{"compound": "ordered MoS1.75Te0.25", "space_group": "R3m", "method": "HISS", "volume [Å³/atom]": 18.8}
{"compound": "antifluorite Be2C", "system": "600 K", "method": "r2SCAN meta-GGA", "cubic forces at classical thermal displacements percent of harmonic": 18, "four phonon percent of heat carrying phonons scattering": 20, "tunnelling percent of conductivity": 2}